First-principles data

Co2LaY2 (space group C2/c) / r2SCAN / d ln M/d ln V: 2.74 / modulus of hydrostatic compression: 37.8 GPa
RuZnSn (space group I4/mmm) / r2SCAN / d ln M/d ln V: 22.3 / modulus of hydrostatic compression: 138 GPa
Fe3Mg3O8 (space group R-3m) / r2SCAN+U / d ln M/d ln V: 0.23 / modulus of hydrostatic compression: 168 GPa
CrNiPtRh (space group Pmmm) / r2SCAN / d ln M/d ln V: 1.36 / modulus of hydrostatic compression: 212 GPa
Al4Ir2Mn (space group R-3m) / r2SCAN / d ln M/d ln V: 0.73 / modulus of hydrostatic compression: 168 GPa
V3NiP4 (space group Pm) / r2SCAN / d ln M/d ln V: 6.50 / modulus of hydrostatic compression: 124 GPa
MgNdNi4 (space group F-43m) / r2SCAN (remark: 4f moments left out) / d ln M/d ln V: 2.98 / modulus of hydrostatic compression: 125 GPa
Rh3B (space group Cmcm) / r2SCAN / d ln M/d ln V: 6.16 / modulus of hydrostatic compression: 247 GPa
GeNNi2Sr2 (space group Immm) / r2SCAN / d ln M/d ln V: 0.71 / modulus of hydrostatic compression: 73.2 GPa
Cu3Ni5 (space group R-3m) / r2SCAN / d ln M/d ln V: 1.34 / modulus of hydrostatic compression: 199 GPa
BaGa(PO4)2 (space group C2/m) / r2SCAN / d ln M/d ln V: 0.29 / modulus of hydrostatic compression: 52.1 GPa
IrMnZr2 (space group P4/mmm) / r2SCAN / d ln M/d ln V: 1.51 / modulus of hydrostatic compression: 119 GPa